| Formula | Symmetry | Case | Theory | Calculated energy gap [eV] |
|---|---|---|---|---|
| NiAuSn6 | C2/m, #12 | (1 1 0) facet, 9.9 Å thin film | DFT-HSE06 | 0.0 |